Computed values

| Formula | Space group | System | Functional | Remark | Result |
|---|---|---|---|---|---|
| Sr2(NO3)(OH)3 | P-62m | - | r²SCAN | - | elastic constant (C11) 98.3 GPa; elastic constant (C12) 52.7 GPa; elastic constant (C13) 32.3 GPa; elastic constant (C33) 116 GPa; elastic constant (C44) 11.3 GPa |
| MoO2(HPO4)·H2O | P2_1/m | - | r2SCAN+rVV10 shifted to the HSE06 gap | - | refractive index at long wavelengths 1.78; electronic permittivity 3.15; refractive index at 589 nm 1.81; birefringence at long wavelengths 0.154; birefringence at 589 nm 0.160; Abbe number 28 |
| Mg2V2O7 | C2/c | at 300 K | r²SCAN | - | lattice thermal conductivity (a) 3.2 W/(m K); lattice thermal conductivity (b) 2.9 W/(m K); lattice thermal conductivity (c) 4.1 W/(m K) |
| Ba-Y-Zn compound Ba4YZn5 | P4/mmm | - | r²SCAN | - | absorption of a small sphere in water (400 to 700 nm) 32 μm²/μm³; absorption of a small sphere in water (700 to 1350 nm) 7.6 μm²/μm³ |
| P4/nmm PrOCl(001) on F-43m InSb(100) | - | - | r2SCAN+rVV10 | - | work of separation 0.21 J/m²; shortest distance across 3.01 Å; interface dipole -0.37 eV |
| FeSbO2F2 | C2/c | at 300 K | r2SCAN+U | - | frequency below which heat is carried in 100 nm grains (50%) 84 cm-1; frequency below which heat is carried in 100 nm grains (90%) 292 cm-1 |
| cubic CuI(110)/tetragonal ZnSnAs2(110) interface | - | - | r2SCAN+rVV10 | - | work of separation 0.92 J/m²; shortest distance across 2.30 Å; interface dipole -0.13 eV |
| magnesium molybdenum oxide Mg4Mo3O12 | Pnma | - | r2SCAN+U | - | mean electron mass 10.00 electron masses |
| Si6H14O5 | C2 | at p = 3 GPa | HLE16 | - | calculated band gap 4.4 eV |
| sodium iridium oxide Na3IrO4 | Cmmm | - | r2SCAN shifted to the HSE06 gap | - | refractive index at long wavelengths 2.17; electronic permittivity 4.71; refractive index at 589 nm 2.37; birefringence at long wavelengths 0.534; birefringence at 589 nm 0.754; onset of direct absorption at 1 per μm 2.47 eV |
| Cr-Mo-Mn compound Cr2MoMn | R-3m | - | PBEsol | doubtful | transverse speed of sound in a polycrystal 3.666 km/s; elastic Debye temperature 528.1 K |
| melt-quenched amorphous Ta2O5-PbO-Nb2O5 (42.6 mol% Ta2O5 and 4.4 mol% Nb2O5, balance PbO) | - | - | r2SCAN+rVV10 | a learned potential made the glass | harmonic heat capacity (500 K) 0.306 J/(g K); harmonic heat capacity (600 K) 0.315 J/(g K) |